First-principles data

* RhZrNb2Se6 (P6_322): r2SCAN magnetic moment 0.00 μB per atom
* Cu3O4 (P21/c): r2SCAN+rVV10 magnetic moment 0.11 μB per atom